DFT results

r2SCAN with HSE06's shift predicts that amorphous Al₃₄.₉Sc₇.₂O₄₇.₅N₁₀.₄ (remark: a learned potential made the glass) has a calculated Tauc gap of 5.004 eV and a n at 633 nm of 1.829.
r2SCAN with HSE06's shift predicts that amorphous Si₂₃.₉Zr₈.₉Al₇.₇O₂₄.₄N₃₅.₁ (remark: a learned potential made the glass) has a calculated Tauc gap of 3.675 eV and a n at 633 nm of 2.069.
r2SCAN with HSE06's shift predicts that amorphous Si₃₀.₃Ge₃O₆₆.₇ (remark: a learned potential made the glass) has a calculated Tauc gap of 6.290 eV and a n at 633 nm of 1.471.
r2SCAN with HSE06's shift predicts that amorphous Hf₂₈.₅Al₁₁.₆O₃₀.₅N₂₉.₃ (remark: a learned potential made the glass) has a calculated Tauc gap of 3.336 eV and a n at 633 nm of 2.336.